DFT results

- monoclinic KRbSb2S4 (space group C2): HSE06 hybrid DFT unit cell volume 516.2 Å³, number of formula units Z 2
- Zr3HfSe8 (space group R-3m): GGA-PBEsol unit cell volume (hexagonal axes) 761.3 Å³, number of atoms in the cell 36
- RbKPt2O4 (space group Amm2): MACE-MPA-0 (machine-learned potential) unit cell volume 332.9 Å³, number of atoms in the cell 16
- orthorhombic Rh5Ta3 (space group Cmmm): BEEF-vdW unit cell volume 250.1 Å³, number of formula units Z 2